Simulation summary

monoclinic zirconia in P2_1/c, #14, complex of a F interstitial defect and a F interstitial defect; HSE06 hybrid DFT (remark: the host may rearrange around F_i–F_i(0); the host may rearrange around F_i(0); F_i can rearrange into a lower defect); binding energy (F(i)⁰ + F(i)⁰ -> (F(i)–F(i))⁰, > 0 is attractive): 1.72 eV